Crystal  Symmetry  Method  Remark  Result
AuScS$_2$  R$\bar{3}$m, no. 166  HSE06  -  calculated E$_g$ (direct) 3.10 eV
Zn$_3$Si$_4$O$_{10}$(OH)$_2$  P$\bar{1}$, no. 2  HSE06  -  calculated E$_g$ (direct) 5.83 eV; calculated band gap with SOC 5.82 eV
MgMnF$_4$  C2/c, no. 15  r²SCAN+U  -  calculated E$_g$ (direct) 4.49 eV
Ba$_3$AlN$_3$  P6$_3$/m, no. 176  HSE06  -  calculated E$_g$ (direct) 1.21 eV; calculated band gap with SOC 1.11 eV
ScAlCO  R$\bar{3}$m, no. 166  HSE06  -  calculated E$_g$ (direct) 2.43 eV
Cs4P2Se6·4H2O  Pnnm  HSE06  -  calculated E$_g$ (direct) 2.75 eV; calculated band gap with SOC 2.72 eV
half-Heusler TbPtSb  -  HSE06  4f levels left out  calculated E$_g$ (direct) 0.81 eV
YScSe3  Cmcm  HSE06  -  calculated E$_g$ (direct) 1.42 eV; calculated band gap with SOC 0.85 eV
Rb$_2$KPuF$_6$  C2/m, no. 12  HSE06  -  calculated E$_g$ (direct) 3.40 eV
Cs$_2$Ga$_2$As$_2$O$_7$  Imm2, no. 44  r2SCAN  -  calculated E$_g$ (direct) 4.17 eV
MgNi$_2$O$_3$  P$\bar{3}$m1, no. 164  GW (G0W0@r²SCAN)  -  calculated E$_g$ (direct) 4.60 eV; calculated band gap with SOC 4.42 eV; renormalisation factor Z at the valence-band maximum 0.67; quasiparticle weight at the conduction band minimum 0.81
C$_{28}$H$_{26}$Cl$_6$N$_4$Pt  P$\bar{1}$, no. 2  HSE06  -  calculated E$_g$ (direct) 3.21 eV; calculated band gap with SOC 3.23 eV; calculated minimum direct band gap with spin-orbit coupling 3.23 eV
Cs$_2$SrPu$_2$O$_7$  Aem2, no. 39  r²SCAN+U  -  calculated E$_g$ (direct) 1.57 eV; calculated band gap with SOC 1.33 eV
CsNa2MoF6  P21/c  HSE06  -  calculated E$_g$ (direct) 3.93 eV
SnGe(PO4)2  C2/m  r2SCAN  -  calculated E$_g$ (direct) 4.69 eV; calculated band gap with SOC 4.38 eV
ordered MnBr$_{1.5}$Cl$_{0.5}$  C2/m, no. 12  HSE06  -  calculated E$_g$ (direct) 4.13 eV
KNaSmTaO$_5$  P4/nmm, no. 129  GW (G0W0@r²SCAN)  4f levels left out  calculated E$_g$ (direct) 5.85 eV; renormalisation factor Z at the valence-band maximum 0.77; quasiparticle weight at the conduction band minimum 0.84; calculated band gap with SOC 5.85 eV; calculated minimum direct band gap with spin-orbit coupling 5.85 eV
Ca$_3$MnO$_4$  C2/m, no. 12  HSE06  -  calculated E$_g$ (direct) 4.43 eV
CsDyMo2O8  P2/c  HSE06  4f levels left out  calculated E$_g$ (direct) 5.01 eV
Ca$_2$MgTaO$_5$F  Pc, no. 7  HSE06  -  calculated E$_g$ (direct) 6.31 eV
BiSbTe3  P2/m  GW (G0W0@r²SCAN)  -  calculated E$_g$ (direct) 0.66 eV; renormalisation factor Z at the valence-band maximum 0.76; quasiparticle weight at the conduction band minimum 0.77
NaAlOS  Pmc2$_1$, no. 26  r2SCAN  -  calculated E$_g$ (direct) 4.56 eV
Ba$_3$RhO$_6$  C2/m, no. 12  HSE06  -  calculated E$_g$ (direct) 1.59 eV
C$_{24}$H$_{18}$N$_6$  P$\bar{1}$, no. 2  HSE06  -  calculated E$_g$ (direct) 0.53 eV; calculated band gap with SOC 0.49 eV; calculated minimum direct band gap with spin-orbit coupling 0.53 eV